Simulation summary

1. orthorhombic ZnSr [Cmcm, no. 63], lattice fixed to that of SrAl: r2SCAN mean NN distance 2.970 Å, average distance from the Zn site to its 2 nearest neighbors 2.572 Å
2. trigonal FeSrO$_6$I [P312, no. 149], (11$\bar{2}$0) facet, 7.8 Å slab: HSE06 (remark: not the ground state) mean NN distance 1.879 Å, film thickness (nucleus to nucleus) 6.812 Å, closest atom–atom distance 1.659 Å
3. cubic SnInCu [F$\bar{4}$3m, no. 216], (110) facet, 8.9 Å slab: r2SCAN mean NN distance 2.692 Å, film thickness (nucleus to nucleus) 6.988 Å, closest atom–atom distance 2.628 Å
4. orthorhombic LaRbAs [Imm2, no. 44], lattice fixed to that of KLaAs: r2SCAN mean NN distance 3.106 Å, avg. 1NN shell distance (Rb site) 3.608 Å
5. Zn$_5$Cu$_4$Pd, thin (110)-oriented layer, approx. thickness 8 Å, Al instead of the outermost Zn: PBEsol mean NN distance 2.512 Å, out-of-plane distance between the outermost atoms 6.720 Å, distance from a substituted site to the nearest host atom in the film 2.516 Å
6. RuAgCo [P3m1], on the lattice of RuIrCo: PBEsol mean NN distance 2.525 Å, average distance from the Ag site to its 12 nearest neighbors 2.649 Å
7. NaCa2Ga4 [Immm], on the lattice of SrCa2Ga4: PBEsol mean NN distance 2.800 Å, average distance from the Na site to its 12 nearest neighbors 3.376 Å
8. Rb2KCu3Bi2 [R-3m], on the lattice of Rb2KCu3Sb2: HSE06 mean NN distance 3.043 Å, average distance from the Bi site to its 3 nearest neighbors 2.605 Å